First-principles data

Cu2Fe3Ti(PO4)6 (P1) by r²SCAN+U → mass per unit volume 3.52 g cm⁻³